formula, symmetry, functional, result
tetragonal ordered Sn0.5Ge0.5O2, I-4m2, SCAN+rVV10, unit-cell volume 143.3 Å³; number of atoms in the cell 12; volume per atom 11.94 Å³
monoclinic Au2AgCu2Zn2, C2/m, PET-OMAD-S (machine-learned potential), unit cell volume (Z = 2) 199.9 Å³
Ca4MnO5, I4/m, r2SCAN+U, conventional cell volume (20 atoms) 263.8 Å³; volume per atom 13.19 Å³
triclinic Fe2Cr3O12, P-1, r2SCAN+U+rVV10, cell volume 446.8 Å³; number of formula units Z 2